Calculated properties

Ga$_{6}$PAs$_{5}$ (Cm, no. 8); PET-MAD-S 1.6 (machine-learned potential); cell volume (Z = 2): 536.9 Å³; volume per atom: 22.37 Å³
Y$_{3}$ScAu$_{4}$ (P4/mmm, no. 123); HSE06; cell volume: 178.4 Å³; number of atoms in the cell: 8
cubic FeV$_{2}$O$_{4}$; r²SCAN; cell volume: 588.0 Å³; number of formula units Z: 8
cubic antiperovskite Mg$_{3}$AsN; r²SCAN; cell volume (5 atoms): 74.30 Å³
CTe$_{2}$ (Pa-3, no. 205); r²SCAN+D3(BJ); cell volume (12 atoms): 432.5 Å³
NiCo$_{2}$Se$_{4}$ (Fd-3m, no. 227); r²SCAN; cell volume: 948.6 Å³; number of formula units Z: 8
ZnTl$_{2}$SnP$_{4}$ (I-42m, no. 121); HSE06; cell volume: 399.0 Å³; number of atoms in the cell: 16
Ag$_{7}$AuAl$_{2}$Sb (Cm, no. 8); SOGGA11; cell volume: 413.9 Å³; number of formula units Z: 2
Ta$_{5}$Sb$_{4}$ (I4/m, no. 87); PET-MAD-S 1.6 (machine-learned potential); cell volume (Z = 2): 378.6 Å³
yellow-phase CsSnI3 (Pnma); r²SCAN; cell volume: 910.4 Å³; number of formula units Z: 4
Cd3Zn2Te3Se2 (Cm); GAM; cell volume: 653.2 Å³; number of atoms in the cell: 20
YAl$_{2}$ (Fd-3m, no. 227); MACE-MPA-0 (machine-learned potential); cell volume: 488.9 Å³; number of atoms in the cell: 24
SnPbSe$_{2}$ (P4/mmm, no. 123); r²SCAN; cell volume (Z = 1): 113.5 Å³
Hf$_{2}$Mo$_{3}$N$_{6}$ (P6$_{3}$/mcm, no. 193); r²SCAN; cell volume: 245.1 Å³; number of atoms in the cell: 22
Ag$_{2}$ZnSiSe$_{2}$S$_{2}$ (Pc, no. 7); GGA-PBEsol; cell volume (Z = 2): 347.7 Å³
L12 Pd3Au (Pm-3m); PET-OMAD-S (machine-learned potential); cell volume: 60.49 Å³; number of formula units Z: 1
ScNi$_{2}$P$_{2}$ (P-3m1, no. 164); LDA; cell volume: 68.27 Å³; number of atoms in the cell: 5; volume per atom: 13.65 Å³
Sc$_{2}$FeCoGa$_{4}$ (Pm, no. 6); r²SCAN; cell volume (Z = 1): 125.8 Å³
B2 MgLa; GGA-PBEsol; cell volume (2 atoms): 59.57 Å³; volume per atom: 29.78 Å³
Cs$_{2}$MoOBr$_{5}$ (I4mm, no. 107); CHGNet 0.3.0 (machine-learned potential); cell volume (18 atoms): 667.4 Å³; volume per atom: 37.08 Å³
Sr$_{2}$BiSbO$_{6}$ (R-3, no. 148); r²SCAN; cell volume (hexagonal axes): 444.0 Å³; number of formula units Z: 3
KNaSbNbO$_{6}$ (Pmmm, no. 47); GGA-PBE; cell volume (Z = 1): 127.2 Å³
La2RuAlO6 (P4/mmm); MACE-MPA-0 (machine-learned potential); cell volume: 118.9 Å³; number of atoms in the cell: 10
BeSiSb$_{2}$ (Amm2, no. 38); HSEsol; cell volume: 764.5 Å³; number of atoms in the cell: 32